Computed values

Q: What does DFT (r2SCAN) give for Zn4As2Se (Cmcm, no. 63)?
A: The volume is 21.2 Å³ per atom.

Task: estimate the DFT (r2SCAN) result for the potassium barium molybdenum oxide K2BaMo2O8 (R-3m, no. 166).
Answer: electron mass (in the ab plane) 3.6 m_e and electron mass (along c) 4.8 m_e

Task: estimate the PET-OMAD-S (machine-learned potential) result for the magnesium mercury zinc telluride Mg2HgZn2Te5 (R3m, no. 160).
Answer: volume 31.4 Å³ per atom

Q: What does DFT (r2SCAN) give for LaAgPb (P63mc)?
A: The states at the Fermi level is 0.074 per eV per atom.

Q: What does DFT (r2SCAN) give for the Sc-Pt-Ag compound Sc4PtAg3 (P4/mmm, no. 123)?
A: The reflectance (450 nm) is 31 %, the reflectance (550 nm) is 36 %, the reflectance (633 nm) is 49 % and the reflectance (650 nm) is 51 %.

Q: What does DFT (r2SCAN) give for Li3NpTi2S6 (P-1)?
A: The magnetisation is 0.32 T and the spin polarisation at Fermi level is 100 %.

Task: estimate the DFT (r2SCAN) result for the copper titanium tin sulfide CuTiSnS4 (Imma, no. 74).
Answer: mean Bader charge (Cu) 0.61 e, mean Bader charge (Ti) 1.79 e, mean Bader charge (Sn) 1.54 e and mean Bader charge (S) -0.99 e

Task: estimate the DFT (r2SCAN) result for the Sr-Mg-In compound SrMgIn2 (Cmcm, no. 63).
Answer: electrons per atom (filled shells, In 5s) 1.4, band centre from the Fermi level (filled shells, In 5s) -5.47 eV, electrons per atom (filled shells, In 5p) 2.8 and band centre from the Fermi level (filled shells, In 5p) -2.09 eV

Q: What does r2SCAN+rVV10 give for the cesium protactinium plutonium selenide Cs3PaPu2Se6 (C2/m, no. 12)?
A: The site moments (Pa) is 1.09 μB and the site moments (Pu) is 5.10 μB.

Q: What does r2SCAN+rVV10 give for Cs2Na2P2Se6 (C2/m)?
A: The quadrupole coupling size (Na) is 3.97 MHz, the highest NQR line (Na) is 2.23 MHz, the field gradient Vzz (P) is -0.28 ×10²¹ V/m² and the field gradient's asymmetry (P) is 0.93.

Task: estimate the r2SCAN+rVV10 shifted to the HSE06 gap result for Ag3TaSe2S2 (Cmm2, no. 35).
Answer: onset of direct absorption at 1 per μm 3.08 eV, computed onset above band gap 0.51 eV, onset of direct absorption at 10 per μm 3.29 eV, direct absorption at 589 nm 0.00 per μm and efficiency of an ideal solar cell 0.5 μm thick by direct absorption 3.0 %

Q: What does r2SCAN+rVV10 with HSE06 band edges give for tetragonal CdZnTe2 (100) [zincblende (110)] deposited on cubic Si (110)?
A: The valence offset (film less substrate) is -0.51 eV and the conduction offset (film less substrate) is -0.10 eV.